r2SCAN+D3(BJ) predicts that ordered Ta0.75Nb0.25Se0.25S2.75 (Pm, no. 6) has a mean separation ⟨d⟩ between tantalum and its 8 closest neighbors of 2.552 Å and a mean separation ⟨d⟩ between niobium and its 8 closest neighbors of 2.522 Å.